Computed values

HSE06 hybrid DFT run on BaGa₂SiS₆ in P1, triclinic, temperature: 90 finished: κ_L along c at 90 K (HSE06, phonon BTE) = 2.38 W/(m·K)
PET-OMat-S (machine-learned potential) run on CuTlO₂ in R-3m, rhombohedral finished: mean atomic volume = 16.0 Å³ per atom
r2SCAN+U, at the ground state's structure run on YAM (YAM) finished: estimated energy separation from the Ce³⁺ 5d state to the conduction band minimum = 0.34 eV
N12 run on V2CAs2 in R-3m, -1.5% biaxial strain in the (0001) plane (remark: doubtful: the average over energy may be far from the value at the Fermi level itself, and can even change the other way) finished: average DOS within approximately ±0.2 eV of the Fermi level = 0.758 states/eV per atom
GGA-PBEsol run on YSc₅N₆ in P4/mmm, tetragonal, Pb_Sc (site 2 of 3), 1/20 substitution finished: ΔE_sub = 6.74 eV
r2SCAN+U run on MgCo2(PO4)2 in C2/c finished: μ_0M_s = 0.24 T
r2SCAN+U run on Tl₂LaCu₃F₁₂ in P-1, triclinic finished: shortest Cu–F bond length = 1.89 Å, shortest La–F bond length = 2.50 Å, shortest Tl–F bond length = 2.57 Å
r2SCAN meta-GGA run on MgAl₂B₂₈ in Cm, monoclinic finished: m_e* along b = 0.42 mₑ, electron effective mass along a direction 3° from the reciprocal axis c* = 0.85 mₑ, electron mass 3° off the a-axis = 5.0 mₑ